Calculated properties

With r²SCAN with spin–orbit coupling, we obtain for electrons as charge carriers in cubic TiFeCoAl (F-43m) (remark: The undoped crystal's own electrons and holes change the coefficient by 10 μV/K or more up to 10¹⁹ per cm³ at 600 K and up to 10²⁰ at 900 K, and the second set's often at heavier doping and lower temperature too. Those values, of which some even have their sign reversed, hang on the gap, and on giving electrons and holes the same relaxation time. HSE06 gives these bands a gap of 1.43 eV) a Seebeck coefficient at 900 K and a carrier concentration of 1e+18 cm⁻³ of 30 μV K⁻¹, a Seebeck coefficient at 900 K and a carrier concentration of 1e+19 cm⁻³ of -5 μV K⁻¹, a Seebeck coefficient at 900 K and a carrier concentration of 1e+20 cm⁻³ of -259 μV K⁻¹ and a Seebeck coefficient at 900 K and a carrier concentration of 1e+21 cm⁻³ of -234 μV K⁻¹.
With HSE06 with spin–orbit coupling, we obtain for electrons as charge carriers in hexagonal ordered W0.875Mo0.125Se2 (P-6m2) a Seebeck coefficient at 900 K and a carrier concentration of 1e+18 cm⁻³ of -718 μV K⁻¹, a Seebeck coefficient at 900 K and a carrier concentration of 1e+19 cm⁻³ of -521 μV K⁻¹, a Seebeck coefficient at 900 K and a carrier concentration of 1e+20 cm⁻³ of -326 μV K⁻¹ and a Seebeck coefficient at 900 K and a carrier concentration of 1e+21 cm⁻³ of -148 μV K⁻¹.
With HSE06 with spin–orbit coupling, we obtain for electrons as charge carriers in trigonal In2TeO6 (P321) a Seebeck coefficient at 900 K and a carrier concentration of 1e+18 cm⁻³ of -460 μV K⁻¹, a Seebeck coefficient at 900 K and a carrier concentration of 1e+19 cm⁻³ of -266 μV K⁻¹ and a Seebeck coefficient at 900 K and a carrier concentration of 1e+20 cm⁻³ of -102 μV K⁻¹.
Calculations on electrons in Er2O2(CN2) (P-3m1) with r²SCAN with spin–orbit coupling yield a Seebeck coefficient at 900 K and a carrier concentration of 1e+18 cm⁻³ of -614 μV K⁻¹, a Seebeck coefficient at 900 K and a carrier concentration of 1e+19 cm⁻³ of -417 μV K⁻¹, a Seebeck coefficient at 900 K and a carrier concentration of 1e+20 cm⁻³ of -230 μV K⁻¹ and a Seebeck coefficient at 900 K and a carrier concentration of 1e+21 cm⁻³ of -106 μV K⁻¹.
Calculations on electrons in Tl2Te3 (C2/c) with r²SCAN with spin–orbit coupling (remark: The undoped crystal's own electrons and holes change the coefficient by 10 μV/K or more up to 10¹⁸ per cm³ at 600 K and up to 10¹⁹ at 900 K, and the second set's often at heavier doping and lower temperature too. Those values hang on the gap, and on giving electrons and holes the same relaxation time. r2SCAN usually makes a gap too narrow. HSE06 gives these bands a gap of 0.68 eV) yield a Seebeck coefficient at 900 K and a carrier concentration of 1e+18 cm⁻³ of -239 μV K⁻¹, a Seebeck coefficient at 900 K and a carrier concentration of 1e+19 cm⁻³ of -340 μV K⁻¹, a Seebeck coefficient at 900 K and a carrier concentration of 1e+20 cm⁻³ of -227 μV K⁻¹ and a Seebeck coefficient at 900 K and a carrier concentration of 1e+21 cm⁻³ of -80 μV K⁻¹.
Calculations on electrons in Sr4OF6 (P42/nmc) with r²SCAN with spin–orbit coupling yield a Seebeck coefficient at 900 K and a carrier concentration of 1e+18 cm⁻³ of -561 μV K⁻¹, a Seebeck coefficient at 900 K and a carrier concentration of 1e+19 cm⁻³ of -364 μV K⁻¹ and a Seebeck coefficient at 900 K and a carrier concentration of 1e+20 cm⁻³ of -178 μV K⁻¹.
With r²SCAN with spin–orbit coupling, we obtain for electrons in LiBa4CuO4(CO3)2 (I-42m) a Seebeck coefficient at 900 K and a carrier concentration of 1e+18 cm⁻³ of -709 μV K⁻¹, a Seebeck coefficient at 900 K and a carrier concentration of 1e+19 cm⁻³ of -518 μV K⁻¹, a Seebeck coefficient at 900 K and a carrier concentration of 1e+20 cm⁻³ of -320 μV K⁻¹ and a Seebeck coefficient at 900 K and a carrier concentration of 1e+21 cm⁻³ of -123 μV K⁻¹.
With HSE06 with spin–orbit coupling, we obtain for valence-band holes in trigonal Sn2TeS6 (P-31m) a Seebeck coefficient at 900 K and a carrier concentration of 1e+18 cm⁻³ of 671 μV K⁻¹, a Seebeck coefficient at 900 K and a carrier concentration of 1e+19 cm⁻³ of 479 μV K⁻¹, a Seebeck coefficient at 900 K and a carrier concentration of 1e+20 cm⁻³ of 284 μV K⁻¹ and a Seebeck coefficient at 900 K and a carrier concentration of 1e+21 cm⁻³ of 117 μV K⁻¹.
With r²SCAN with spin–orbit coupling, we obtain for valence-band holes in trigonal Ge2Sb2Se5 (P-3m1) (remark: The undoped crystal's own electrons and holes change the coefficient by 10 μV/K or more up to 10¹⁸ per cm³ at 600 K and up to 10¹⁹ at 900 K, and the second set's often at heavier doping and lower temperature too. Those values hang on the gap, and on giving electrons and holes the same relaxation time. r2SCAN usually makes a gap too narrow. HSE06 gives these bands a gap of 0.38 eV) a Seebeck coefficient at 900 K and a carrier concentration of 1e+18 cm⁻³ of 78 μV K⁻¹, a Seebeck coefficient at 900 K and a carrier concentration of 1e+19 cm⁻³ of 242 μV K⁻¹, a Seebeck coefficient at 900 K and a carrier concentration of 1e+20 cm⁻³ of 259 μV K⁻¹ and a Seebeck coefficient at 900 K and a carrier concentration of 1e+21 cm⁻³ of 110 μV K⁻¹.
With HSE06 with spin–orbit coupling, we obtain for electrons as charge carriers in monoclinic Ba2Sn3O8 (C2/m) a Seebeck coefficient at 900 K and a carrier concentration of 1e+18 cm⁻³ of -513 μV K⁻¹, a Seebeck coefficient at 900 K and a carrier concentration of 1e+19 cm⁻³ of -317 μV K⁻¹ and a Seebeck coefficient at 900 K and a carrier concentration of 1e+20 cm⁻³ of -139 μV K⁻¹.
With r²SCAN with spin–orbit coupling, we obtain for valence-band holes in tetragonal MgGeP2 (I-42d) a Seebeck coefficient at 900 K and a carrier concentration of 1e+18 cm⁻³ of 702 μV K⁻¹, a Seebeck coefficient at 900 K and a carrier concentration of 1e+19 cm⁻³ of 504 μV K⁻¹, a Seebeck coefficient at 900 K and a carrier concentration of 1e+20 cm⁻³ of 315 μV K⁻¹ and a Seebeck coefficient at 900 K and a carrier concentration of 1e+21 cm⁻³ of 154 μV K⁻¹.
With r²SCAN with spin–orbit coupling, we obtain for valence-band holes in rhombohedral CaPdF6 (R-3) (remark: The holes are so heavy that they may hop rather than move in bands, which the calculation assumes) a Seebeck coefficient at 900 K and a carrier concentration of 1e+18 cm⁻³ of 895 μV K⁻¹, a Seebeck coefficient at 900 K and a carrier concentration of 1e+19 cm⁻³ of 697 μV K⁻¹, a Seebeck coefficient at 900 K and a carrier concentration of 1e+20 cm⁻³ of 498 μV K⁻¹ and a Seebeck coefficient at 900 K and a carrier concentration of 1e+21 cm⁻³ of 299 μV K⁻¹.
With r²SCAN with spin–orbit coupling, we obtain for electrons in MgSb4Te7 (P-3m1) (remark: The undoped crystal's own electrons and holes change the coefficient by 10 μV/K or more up to 10¹⁸ per cm³ at 300 K, up to 10¹⁹ at 600 K and up to 10¹⁹ at 900 K, and the second set's often at heavier doping and lower temperature too. Those values hang on the gap, and on giving electrons and holes the same relaxation time. r2SCAN can close a real gap. HSE06 gives these bands a gap of 0.12 eV) a Seebeck coefficient at 900 K and a carrier concentration of 1e+20 cm⁻³ of -114 μV K⁻¹.
Calculations on valence-band holes in orthorhombic SrGaAs (Pnma) with HSE06 with spin–orbit coupling yield a Seebeck coefficient at 900 K and a carrier concentration of 1e+18 cm⁻³ of 13 μV K⁻¹, a Seebeck coefficient at 900 K and a carrier concentration of 1e+19 cm⁻³ of 17 μV K⁻¹, a Seebeck coefficient at 900 K and a carrier concentration of 1e+20 cm⁻³ of 55 μV K⁻¹ and a Seebeck coefficient at 900 K and a carrier concentration of 1e+21 cm⁻³ of 37 μV K⁻¹.
With r²SCAN with spin–orbit coupling, we obtain for electrons as charge carriers in monoclinic CaZnTi2O6 (C2/c) a Seebeck coefficient at 900 K and a carrier concentration of 1e+18 cm⁻³ of -806 μV K⁻¹, a Seebeck coefficient at 900 K and a carrier concentration of 1e+19 cm⁻³ of -607 μV K⁻¹, a Seebeck coefficient at 900 K and a carrier concentration of 1e+20 cm⁻³ of -408 μV K⁻¹ and a Seebeck coefficient at 900 K and a carrier concentration of 1e+21 cm⁻³ of -206 μV K⁻¹.
With r²SCAN with spin–orbit coupling, we obtain for electrons as charge carriers in hexagonal SrGaPO (P63mc) a Seebeck coefficient at 900 K and a carrier concentration of 1e+18 cm⁻³ of -684 μV K⁻¹, a Seebeck coefficient at 900 K and a carrier concentration of 1e+19 cm⁻³ of -486 μV K⁻¹, a Seebeck coefficient at 900 K and a carrier concentration of 1e+20 cm⁻³ of -291 μV K⁻¹ and a Seebeck coefficient at 900 K and a carrier concentration of 1e+21 cm⁻³ of -117 μV K⁻¹.
With HSE06 with spin–orbit coupling, we obtain for electrons as charge carriers in orthorhombic InAlO3 (Pnma) a Seebeck coefficient at 900 K and a carrier concentration of 1e+18 cm⁻³ of -484 μV K⁻¹, a Seebeck coefficient at 900 K and a carrier concentration of 1e+19 cm⁻³ of -290 μV K⁻¹ and a Seebeck coefficient at 900 K and a carrier concentration of 1e+20 cm⁻³ of -119 μV K⁻¹.
Calculations on valence-band holes in rutile PtO2 with r²SCAN with spin–orbit coupling (remark: The undoped crystal's own electrons and holes change the coefficient by 10 μV/K or more up to 10²¹ per cm³ at 300 K, up to 10²¹ at 600 K and up to 10²¹ at 900 K, and the second set's often at heavier doping and lower temperature too. Those values, of which some even have their sign reversed, hang on the overlap, and on giving electrons and holes the same relaxation time. r2SCAN can close a real gap. HSE06 gives these bands a gap of 0.74 eV) yield a Seebeck coefficient at 900 K and a carrier concentration of 1e+18 cm⁻³ of -56 μV K⁻¹, a Seebeck coefficient at 900 K and a carrier concentration of 1e+19 cm⁻³ of -56 μV K⁻¹, a Seebeck coefficient at 900 K and a carrier concentration of 1e+20 cm⁻³ of -53 μV K⁻¹ and a Seebeck coefficient at 900 K and a carrier concentration of 1e+21 cm⁻³ of -24 μV K⁻¹.
Calculations on electrons as charge carriers in monoclinic CaSi7N10 (Pc) with r²SCAN with spin–orbit coupling yield a Seebeck coefficient at 900 K and a carrier concentration of 1e+18 cm⁻³ of -565 μV K⁻¹, a Seebeck coefficient at 900 K and a carrier concentration of 1e+19 cm⁻³ of -368 μV K⁻¹, a Seebeck coefficient at 900 K and a carrier concentration of 1e+20 cm⁻³ of -181 μV K⁻¹ and a Seebeck coefficient at 900 K and a carrier concentration of 1e+21 cm⁻³ of -49 μV K⁻¹.
Calculations on electrons as charge carriers in triclinic BaNpO4(OH)·H2O (P-1) with HSE06 with spin–orbit coupling (remark: The electrons are so heavy that they may hop rather than move in bands, which the calculation assumes) yield a Seebeck coefficient at 900 K and a carrier concentration of 1e+18 cm⁻³ of -820 μV K⁻¹, a Seebeck coefficient at 900 K and a carrier concentration of 1e+19 cm⁻³ of -622 μV K⁻¹, a Seebeck coefficient at 900 K and a carrier concentration of 1e+20 cm⁻³ of -423 μV K⁻¹ and a Seebeck coefficient at 900 K and a carrier concentration of 1e+21 cm⁻³ of -222 μV K⁻¹.
Calculations on electrons as charge carriers in tetragonal Zr2Pt2AlSb (I-42d) with HSE06 with spin–orbit coupling yield a Seebeck coefficient at 900 K and a carrier concentration of 1e+18 cm⁻³ of -716 μV K⁻¹, a Seebeck coefficient at 900 K and a carrier concentration of 1e+19 cm⁻³ of -524 μV K⁻¹, a Seebeck coefficient at 900 K and a carrier concentration of 1e+20 cm⁻³ of -328 μV K⁻¹ and a Seebeck coefficient at 900 K and a carrier concentration of 1e+21 cm⁻³ of -148 μV K⁻¹.
With r²SCAN with spin–orbit coupling, we obtain for valence-band holes in tetragonal Ag2GaBO4 (I-4) (remark: The undoped crystal's own electrons and holes change the coefficient by 10 μV/K or more up to 10¹⁸ per cm³ at 600 K and up to 10¹⁹ at 900 K, and the second set's often at heavier doping and lower temperature too. Those values, of which some even have their sign reversed, hang on the gap, and on giving electrons and holes the same relaxation time. r2SCAN usually makes a gap too narrow. HSE06 gives these bands a gap of 2.03 eV) a Seebeck coefficient at 900 K and a carrier concentration of 1e+18 cm⁻³ of -382 μV K⁻¹, a Seebeck coefficient at 900 K and a carrier concentration of 1e+19 cm⁻³ of 348 μV K⁻¹, a Seebeck coefficient at 900 K and a carrier concentration of 1e+20 cm⁻³ of 473 μV K⁻¹ and a Seebeck coefficient at 900 K and a carrier concentration of 1e+21 cm⁻³ of 278 μV K⁻¹.
Calculations on electrons in Pt4SeS3 (P-4m2) with HSE06 with spin–orbit coupling yield a Seebeck coefficient at 900 K and a carrier concentration of 1e+18 cm⁻³ of -696 μV K⁻¹, a Seebeck coefficient at 900 K and a carrier concentration of 1e+19 cm⁻³ of -499 μV K⁻¹, a Seebeck coefficient at 900 K and a carrier concentration of 1e+20 cm⁻³ of -303 μV K⁻¹ and a Seebeck coefficient at 900 K and a carrier concentration of 1e+21 cm⁻³ of -124 μV K⁻¹.
With r²SCAN with spin–orbit coupling, we obtain for valence-band holes in orthorhombic La2BiInO7 (Imma) a Seebeck coefficient at 900 K and a carrier concentration of 1e+18 cm⁻³ of 696 μV K⁻¹, a Seebeck coefficient at 900 K and a carrier concentration of 1e+19 cm⁻³ of 499 μV K⁻¹, a Seebeck coefficient at 900 K and a carrier concentration of 1e+20 cm⁻³ of 303 μV K⁻¹ and a Seebeck coefficient at 900 K and a carrier concentration of 1e+21 cm⁻³ of 118 μV K⁻¹.
With HSE06 with spin–orbit coupling, we obtain for electrons as charge carriers in monoclinic Ca3P3N7 (P2/c) a Seebeck coefficient at 900 K and a carrier concentration of 1e+18 cm⁻³ of -748 μV K⁻¹, a Seebeck coefficient at 900 K and a carrier concentration of 1e+19 cm⁻³ of -549 μV K⁻¹, a Seebeck coefficient at 900 K and a carrier concentration of 1e+20 cm⁻³ of -353 μV K⁻¹ and a Seebeck coefficient at 900 K and a carrier concentration of 1e+21 cm⁻³ of -166 μV K⁻¹.
With r²SCAN with spin–orbit coupling, we obtain for valence-band holes in cubic TiIrZnAl (F-43m) (remark: The undoped crystal's own electrons and holes change the coefficient by 10 μV/K or more up to 10¹⁹ per cm³ at 600 K and up to 10²⁰ at 900 K, and the second set's often at heavier doping and lower temperature too. Those values hang on the gap, and on giving electrons and holes the same relaxation time. HSE06 gives these bands a gap of 0.71 eV) a Seebeck coefficient at 900 K and a carrier concentration of 1e+18 cm⁻³ of 76 μV K⁻¹, a Seebeck coefficient at 900 K and a carrier concentration of 1e+19 cm⁻³ of 105 μV K⁻¹, a Seebeck coefficient at 900 K and a carrier concentration of 1e+20 cm⁻³ of 278 μV K⁻¹ and a Seebeck coefficient at 900 K and a carrier concentration of 1e+21 cm⁻³ of 230 μV K⁻¹.
With HSE06 with spin–orbit coupling, we obtain for electrons as charge carriers in trigonal GeAsTe3 (P-31m) a Seebeck coefficient at 900 K and a carrier concentration of 1e+18 cm⁻³ of -231 μV K⁻¹, a Seebeck coefficient at 900 K and a carrier concentration of 1e+19 cm⁻³ of -307 μV K⁻¹, a Seebeck coefficient at 900 K and a carrier concentration of 1e+20 cm⁻³ of -183 μV K⁻¹ and a Seebeck coefficient at 900 K and a carrier concentration of 1e+21 cm⁻³ of -85 μV K⁻¹.
Calculations on electrons as charge carriers in triclinic Zr2ON2 (P1) with HSE06 with spin–orbit coupling yield a Seebeck coefficient at 900 K and a carrier concentration of 1e+18 cm⁻³ of -586 μV K⁻¹, a Seebeck coefficient at 900 K and a carrier concentration of 1e+19 cm⁻³ of -389 μV K⁻¹, a Seebeck coefficient at 900 K and a carrier concentration of 1e+20 cm⁻³ of -200 μV K⁻¹ and a Seebeck coefficient at 900 K and a carrier concentration of 1e+21 cm⁻³ of -49 μV K⁻¹.
Calculations on electrons as charge carriers in orthorhombic ordered Sr0.75Ca0.25Te (Cmmm) with r²SCAN with spin–orbit coupling yield a Seebeck coefficient at 900 K and a carrier concentration of 1e+18 cm⁻³ of -628 μV K⁻¹, a Seebeck coefficient at 900 K and a carrier concentration of 1e+19 cm⁻³ of -430 μV K⁻¹, a Seebeck coefficient at 900 K and a carrier concentration of 1e+20 cm⁻³ of -238 μV K⁻¹ and a Seebeck coefficient at 900 K and a carrier concentration of 1e+21 cm⁻³ of -85 μV K⁻¹.
With HSE06 with spin–orbit coupling, we obtain for electrons as charge carriers in tetragonal Cu2HgSiSe4 (I-42m) a Seebeck coefficient at 900 K and a carrier concentration of 1e+18 cm⁻³ of -379 μV K⁻¹, a Seebeck coefficient at 900 K and a carrier concentration of 1e+19 cm⁻³ of -204 μV K⁻¹ and a Seebeck coefficient at 900 K and a carrier concentration of 1e+20 cm⁻³ of -114 μV K⁻¹.
Calculations on electrons as charge carriers in rhombohedral Pb8Zn(BO3)6 (R-3) with r²SCAN with spin–orbit coupling yield a Seebeck coefficient at 900 K and a carrier concentration of 1e+18 cm⁻³ of -741 μV K⁻¹, a Seebeck coefficient at 900 K and a carrier concentration of 1e+19 cm⁻³ of -542 μV K⁻¹, a Seebeck coefficient at 900 K and a carrier concentration of 1e+20 cm⁻³ of -343 μV K⁻¹ and a Seebeck coefficient at 900 K and a carrier concentration of 1e+21 cm⁻³ of -137 μV K⁻¹.
With HSE06 with spin–orbit coupling, we obtain for valence-band holes in thortveitite-type Sc2Si2O7 a Seebeck coefficient at 900 K and a carrier concentration of 1e+18 cm⁻³ of 855 μV K⁻¹, a Seebeck coefficient at 900 K and a carrier concentration of 1e+19 cm⁻³ of 656 μV K⁻¹, a Seebeck coefficient at 900 K and a carrier concentration of 1e+20 cm⁻³ of 458 μV K⁻¹ and a Seebeck coefficient at 900 K and a carrier concentration of 1e+21 cm⁻³ of 263 μV K⁻¹.